Calculated properties

## SrCu8As4 [I4/m]
r2SCAN results
Bader volume averaged over Sr sites: 20.0 Å3
Bader volume averaged over Cu sites: 12.4 Å3
Bader volume averaged over As sites: 22.2 Å3

## lithium triniobate [Cmcm, no. 63], C-on-O substitution (CO), 4c site (0, 0.79, 0.25)
r²SCAN with HSE06 band edges results
number of unpaired electrons (q = +4): 0.00
number of unpaired electrons (q = +3): 1
number of unpaired electrons (q = +2): 0.00
number of unpaired electrons (q = -2): 0.00

## IrGeP [Pmn2_1, no. 31]
r2SCAN results
largest ωLO among the polar modes: 461 1/cm

## KMnMoO4F [C2/c]
r2SCAN results
remark: not an altermagnet
degree of spin polarisation of a current flowing in the best direction: 0.00 %
max. AM spin splitting: 0.00 eV
average altermagnetic spin splitting: 0.000 eV

## cubic potassium cadmium fluoride
r²SCAN shifted to the HSE06 gap results
threshold energy for direct absorption of 10 per micrometer: 7.34 eV
direct contribution to the absorption coefficient at 589 nm: 0.00 per μm
ideal solar cell efficiency for a 0.5 μm thick absorber with direct absorption only: 0.0 %

## PtCoRh4Al6 [Amm2, no. 38]
PBEsol results
avg. distance from Rh to its 8 NNs: 2.574 Å

## SrSbSe2F [P4/nmm, no. 129], free carriers (electrons)
r²SCAN + spin-orbit coupling results
remark: The undoped crystal's own electrons and holes change the coefficient by 10 μV/K or more up to 10¹⁹ per cm³ at 300 K, up to 10²⁰ at 600 K and up to 10²⁰ at 900 K, and the second set's often at heavier doping and lower temperature too. Those values, of which some even have their sign reversed, hang on the gap, and on giving electrons and holes the same relaxation time. r2SCAN usually makes a gap too narrow. HSE06 gives these bands a gap of 0.06 eV
maximum S²σ/τ at 300 K: 39 ×10¹⁰ W/(m K² s)
maximum S²σ/τ at 600 K: 130 ×10¹⁰ W/(m K² s)
maximum S²σ/τ at 900 K: 220 ×10¹⁰ W/(m K² s)

## ScMg2In [P4/mmm, no. 123]
r2SCAN results
V/N: 22.0 Å³ per atom

## SnPbHf2O6 [R3m, no. 160]
PBEsol results
Hill shear modulus: 59.03 GPa
isotropic Young's modulus in the Voigt–Reuss–Hill (VRH) scheme: 154.4 GPa
highest Γ-point phonon frequency of the simulation cell: 800.4 1/cm
excess enthalpy over a mechanical mixture of R3c PbHfO3 and R3c SnHfO3: 3.759 meV/atom
VRH Poisson's ratio: 0.308
vL (polycrystal): 4.842 km s⁻¹

## NiNF [P-3m1]
r²SCAN+rVV10 results
slope of Eg versus pressure: -8.1 meV/GPa
calculated volumetric deformation potential of the energy gap: 0.52 eV
calculated direct-gap volume deformation potential aV: 1.80 eV
logarithmic volume derivative of the magnetic moment: 0.41
bulk modulus B: 64.9 GPa

## KLa2PtO5 [P4/mbm]
r2SCAN results
spacing between the uppermost valence band and the next one of like spin: 0.00 eV

## CaMgY2Au4 [R-3m, no. 166], Cd-on-Ca substitution (CdCa), 1/4 substitution
vdW-DF2 results
remark: doubtful: it includes the strain energy of another functional's geometry
substitution energy: 0.85 eV

## Cs3V2Cl9 [P63/mmc]
r²SCAN + spin-orbit coupling results
orbital moment μL of V for spins parallel to the c axis: -0.019 Bohr magnetons
vanadium orbital moment m_orb for S ∥ a: -0.036 Bohr magnetons

## CsRbLi4AsP [Pmm2, no. 25]
PBEsol+D3(BJ) results
V/N: 23.0 Å³ per atom

## zinc-blende ZnS, Cl–H complex (Cl(S)–H(i))
r2SCAN results
metastable transition level ε(+1/0) measured from the VBM: 0.34 eV

## Ta4FeC2 [Cmcm]
r2SCAN results
maximum ρλ over the transport axes: 26.0 ×10⁻¹⁶ Ω m²
spin polarization of the current: 11 %